tetragonal SiBr4 (space group I-42m, #121) was studied in HSE06+BSE, where its binding energy of the lowest direct exciton equals 2.330 eV, its energy of the lowest bright exciton equals 4.182 eV and its refractive index at 589 nm with excitons equals 1.805.
Within r2SCAN, the (100) surface plane of tetragonal CaSc4Pd5 (space group P4/mmm, #123) (terminated by CaSc4 over 5 Pd and, on the other side, terminated by 5 Pd over CaSc4) is found to have a mean surface energy of 1.62 J/m² and a mean tensile surface stress averaged over directions of 0.6 N/m.
hexagonal BaNiO3(10-10) with an orthorhombic PbO(100) overlayer was studied in r2SCAN+rVV10, where its work of separation equals 0.42 J/m², its shortest distance across equals 2.86 Å and its interface dipole equals 0.72 eV.
Within r2SCAN, tetragonal Zr4PdAg (space group P4/mmm, #123) is found to have a field gradient Vzz (Pd) of -6.94 ×10²¹ V/m², a field gradient's asymmetry (Pd) of 0.00, a quadrupole coupling size (Pd) of 111 MHz, a highest NQR line (Pd) of 33.2 MHz, a field gradient Vzz (Ag) of -6.56 ×10²¹ V/m² and a field gradient's asymmetry (Ag) of 0.00.
BaSr2VF8 (space group P2/m) was studied in r2SCAN+U, where its field gradient Vzz (Ba) equals 6.19 ×10²¹ V/m², its field gradient's asymmetry (Ba) equals 0.41, its quadrupole coupling size (Ba) equals 35.4 MHz, its highest NQR line (Ba) equals 18.2 MHz, its field gradient Vzz (Sr) equals 4.01 ×10²¹ V/m² and its field gradient's asymmetry (Sr) equals 0.35.
Within r2SCAN, Li3LaBi2S6 (space group C2/m) is found to have an energy above hull of 19 meV/atom, a cohesive energy of 3.85 eV/atom, a density of 4.79 g/cm³ and a formation energy with spin-orbit coupling of -1.206 eV/atom.
cubic YPtCuIn (space group F-43m, #216) was studied in r2SCAN, where its electrons per atom (filled shells, Y 4d) equals 2.3, its band centre from the Fermi level (filled shells, Y 4d) equals -2.80 eV, its electrons per atom (filled shells, Pt 5d) equals 9.0, its band centre from the Fermi level (filled shells, Pt 5d) equals -3.28 eV, its electrons per atom (filled shells, Cu 3d) equals 9.7 and its band centre from the Fermi level (filled shells, Cu 3d) equals -3.01 eV.
Within PBEsol+SOC, trigonal MgCrTeO6 (space group P312, #149) (remark: doubtful) is found to have a density of states within about 0.2 eV of the Fermi level of 0.705 states/eV per atom and a largest spin moment on one atom of 0.001 μB.
rhombohedral CoNiSi4 (space group R-3m, #166) was studied in r2SCAN, where its mean phonon frequency (Co) equals 264 cm-1, its mean phonon frequency (Ni) equals 238 cm-1 and its mean phonon frequency (Si) equals 326 cm-1.
monoclinic Li2DyYS4 (space group P2/m, #10) was studied in r2SCAN, where its mean electron effective mass equals 0.49 m_e.
Within HSE06+SOC, hole carriers in orthorhombic TaRuP (space group Pnma, #62) is found to have a Seebeck coefficient at 600 K (doping 1e+18 per cm³) of -4 μV/K, a Seebeck coefficient at 600 K (doping 1e+19 per cm³) of -4 μV/K, a Seebeck coefficient at 600 K (doping 1e+20 per cm³) of -4 μV/K and a Seebeck coefficient at 600 K (doping 1e+21 per cm³) of -2 μV/K.
Within PBEsol, a (10-10) film of ZrTiMn4 (about 12 Å thick, with Fe for the outermost Mn) (remark: doubtful) is found to have a work function of 3.79 eV.
tetragonal LaNi2Si2 (space group P4/nmm, #129) was studied in r2SCAN, where its resistivity times mean free path along worst axis equals 25.4 ×10⁻¹⁶ Ω m².
Within r2SCAN, Nb2WMn (space group Fm-3m) is found to have a states at the Fermi level of 0.61 per eV per atom.
Cr on Mg's site in MgZnSeS (space group R3m) (in the growth that favours it most) was studied in r2SCAN with HSE06 band edges, where its formation energy with Fermi level at valence band top (charge +2) equals -0.03 eV, its formation energy with Fermi level at valence band top (charge +1) equals -0.11 eV, its formation energy with Fermi level at valence band top (charge 0) equals 0.80 eV and its formation energy with Fermi level at valence band top (charge -1) equals 3.13 eV.
Within r2SCAN, tetragonal MgFeRh2 (space group P4/mmm, #123) is found to have a colour CIELAB (L*) of 80, a colour CIELAB (a*) of -2, a colour CIELAB (b*) of -2 and a colour CIELAB (C*) of 3.